First-principles data

Compound & Space group & Functional & Result & experimental value \\
\hline
Na4GaRh3S8 & R-3m & r²SCAN & energy above hull 23 meV/atom; cohesive energy 3.91 eV/atom; density 4.23 g/cm³ & - \\
C10H10Cl2 & P21 & r2SCAN+rVV10 & energy above hull 111 meV/atom; cohesive energy 4.81 eV/atom; density 1.54 g/cm³ & - \\
MgIn2Te4 & I-4 & r2SCAN+rVV10 & energy above hull 0.0 meV/atom; cohesive energy 3.05 eV/atom; density 5.15 g/cm³; formation energy with spin-orbit coupling -0.601 eV/atom & MgIn2Te4 (β-Cu2HgI4 type, I-42m): density = 5.39 g/cm³ \\
RhSbO4 & Imma & r²SCAN & energy above hull 146 meV/atom; cohesive energy 4.38 eV/atom; density 5.85 g/cm³; formation energy with spin-orbit coupling -1.154 eV/atom & - \\
YAcBi2O6 & R3 & r²SCAN & energy above hull 109 meV/atom; cohesive energy 5.39 eV/atom; density 8.14 g/cm³; formation energy with spin-orbit coupling -2.373 eV/atom & - \\
K4Ac3PuO8 & R-3m & r²SCAN & energy above hull 30 meV/atom; cohesive energy 5.24 eV/atom; density 6.45 g/cm³; formation energy with spin-orbit coupling -2.743 eV/atom & - \\
CsTiP2S8 & Cc & r2SCAN+rVV10 & energy above hull 0.0 meV/atom; cohesive energy 3.95 eV/atom; density 2.58 g/cm³ & - \\
CsTlSeO4 & I-4 & r2SCAN+rVV10 & energy above hull 107 meV/atom; cohesive energy 3.63 eV/atom; density 4.20 g/cm³; formation energy with spin-orbit coupling -1.143 eV/atom & - \\
Cs2TiI4Cl2 & C2/m & r2SCAN+rVV10 & energy above hull 35 meV/atom; cohesive energy 3.25 eV/atom; density 4.40 g/cm³; formation energy with spin-orbit coupling -1.588 eV/atom & - \\
Rb2BaPuF8 & I-4m2 & r²SCAN & energy above hull 1 meV/atom; cohesive energy 4.87 eV/atom; density 5.22 g/cm³; formation energy with spin-orbit coupling -3.734 eV/atom & - \\
Ba3Rh(BO3)3 & R-3 & r²SCAN & energy above hull 0.0 meV/atom; cohesive energy 6.14 eV/atom; density 5.42 g/cm³ & - \\
C14H8Cl4N2OS & P-1 & r2SCAN+rVV10 & energy above hull 329 meV/atom; cohesive energy 4.97 eV/atom; density 1.79 g/cm³ & - \\
CdAlCl4 & P-1 & r2SCAN+rVV10 & energy above hull 12 meV/atom; cohesive energy 3.30 eV/atom; density 2.92 g/cm³ & - \\
ordered PbZr0.5Ti0.5O3 & I4mm & r²SCAN & energy above hull 31 meV/atom; cohesive energy 5.92 eV/atom; density 7.94 g/cm³; formation energy with spin-orbit coupling -2.548 eV/atom & - \\
Rb2TlInBr4 & P2/m & r2SCAN+rVV10 & energy above hull 42 meV/atom; cohesive energy 2.95 eV/atom; density 4.43 g/cm³; formation energy with spin-orbit coupling -1.354 eV/atom & - \\
Sr2BiTaO6 & P4mm & r²SCAN & energy above hull 129 meV/atom; cohesive energy 5.76 eV/atom; density 6.81 g/cm³; formation energy with spin-orbit coupling -2.621 eV/atom & - \\
Ba4ZnTiTa2O12 & I41/amd & r²SCAN & energy above hull 8 meV/atom; cohesive energy 6.39 eV/atom; density 7.50 g/cm³; formation energy with spin-orbit coupling -3.174 eV/atom & - \\
C26H22CuN8O12 & P-1 & r2SCAN+rVV10 & energy above hull 236 meV/atom; cohesive energy 5.10 eV/atom; density 1.76 g/cm³ & - \\
RaPu(PO4)2 & C2/c & r²SCAN & energy above hull 0.0 meV/atom; cohesive energy 5.88 eV/atom; density 6.81 g/cm³; formation energy with spin-orbit coupling -3.039 eV/atom & - \\
β-CuI & P63mc & r2SCAN+rVV10 & energy above hull 28 meV/atom; cohesive energy 2.96 eV/atom; density 5.92 g/cm³; formation energy with spin-orbit coupling -0.150 eV/atom & CuI (F-43m): cohesive energy = 2.65 eV per atom, formation enthalpy = -68.2 kJ/mol (298 K); CuI (marshite, F-43m): density = 5.59 g/cm³ \\
CeRh2O5 & Pnma & r²SCAN & energy above hull 0.0 meV/atom; cohesive energy 5.59 eV/atom; density 7.78 g/cm³ & - \\
SrAgCdF6 & C2 & r²SCAN & energy above hull 98 meV/atom; cohesive energy 3.82 eV/atom; density 4.68 g/cm³ & - \\
Na4Si2Se5 & P-1 & r²SCAN & energy above hull 0.0 meV/atom; cohesive energy 3.44 eV/atom; density 3.37 g/cm³ & - \\
La2YAgS5 & Cmc21 & r²SCAN & energy above hull 42 meV/atom; cohesive energy 5.36 eV/atom; density 5.08 g/cm³ & - \\
Sr2ScSbO6 & C2/m & r²SCAN & energy above hull 0.0 meV/atom; cohesive energy 5.68 eV/atom; density 5.58 g/cm³; formation energy with spin-orbit coupling -2.960 eV/atom & Sr2ScSbO6 (tetragonal): density = 5.49 g/cm³ \\
Tl2NiTiO6 & C2/m & r2SCAN+U & energy above hull 64 meV/atom; density 8.78 g/cm³; formation energy with spin-orbit coupling -1.598 eV/atom & - \\
NaCaLaCl6 & P-31c & r2SCAN+rVV10 & energy above hull 74 meV/atom; cohesive energy 4.33 eV/atom; density 2.68 g/cm³ & - \\
Tl2AgScCl6 & R-3 & r2SCAN+rVV10 & energy above hull 5 meV/atom; cohesive energy 3.65 eV/atom; density 4.92 g/cm³; formation energy with spin-orbit coupling -1.613 eV/atom & - \\
SrSb6S8I4 & P-1 & r2SCAN+rVV10 & energy above hull 4 meV/atom; cohesive energy 3.18 eV/atom; density 4.55 g/cm³; formation energy with spin-orbit coupling -0.581 eV/atom & - \\
KAuF6 & R-3m & r²SCAN & energy above hull 6 meV/atom; cohesive energy 2.88 eV/atom; density 4.81 g/cm³; formation energy with spin-orbit coupling -1.725 eV/atom & - \\
Rb2CeCoO4 & I-4 & r2SCAN+U & energy above hull 99 meV/atom; density 4.73 g/cm³ & - \\
CsBe2VF8 & R-3 & r2SCAN+U & energy above hull 5 meV/atom; density 3.29 g/cm³ & - \\